{"formula": "fluorite-type platinum dialuminide", "xc": "DFT-PBE", "volume of the unit cell (12 atoms) [Å³]": 210.0}
{"formula": "ordered Ta0.5Nb0.5Pd", "sg": "P4/mmm, tetragonal", "xc": "MACE-MPA-0 (machine-learned potential)", "unit cell volume (4 atoms) [Å³]": 65.24, "volume per atom [Å³]": 16.31}
{"formula": "MgSrB2O5", "sg": "P2_1/c, monoclinic", "xc": "DFT-r2SCAN", "unit cell volume (Z = 4) [Å³]": 405.0}
{"formula": "Co7Ge3Si", "sg": "P-6m2", "xc": "DFT-PBEsol", "unit-cell volume [Å³]": 126.8, "number of atoms in the cell": 11}
{"formula": "palladium(II) selenide", "sg": "P6_3/mmc, hexagonal", "xc": "r²SCAN+rVV10", "unit-cell volume [Å³]": 72.60, "number of formula units Z": 2}
{"formula": "AlCu2Li", "sg": "Fm-3m, cubic", "xc": "DFT-r2SCAN", "cell volume V [Å³]": 198.2, "number of formula units Z": 4}
{"formula": "tantalum phosphide", "sg": "P-6m2, hexagonal", "xc": "DFT (LDA)", "volume of the unit cell [Å³]": 30.61, "number of atoms in the cell": 2}
{"formula": "CuMoTi", "sg": "P4/nmm, tetragonal", "xc": "EAM (force field)", "volume of the conventional unit cell (Z = 2) [Å³]": 91.03}
{"formula": "La3LuO6", "sg": "Cm", "xc": "DFT-PBEsol", "cell volume V [Å³]": 302.8, "number of formula units Z": 2}
{"formula": "PdCs2H2", "sg": "I4/mmm, tetragonal", "xc": "DFT (LDA)", "conventional cell volume [Å³]": 237.0, "number of formula units Z": 2}
{"formula": "Ti2TaC", "sg": "Cmmm, orthorhombic", "xc": "DFT-r2SCAN", "volume of the conventional unit cell (Z = 2) [Å³]": 115.2, "volume per atom [Å³]": 14.40}
{"formula": "SnCuAg2Se4", "sg": "I-4, tetragonal", "xc": "DFT-r2SCAN", "cell volume [Å³]": 407.3, "number of formula units Z": 2}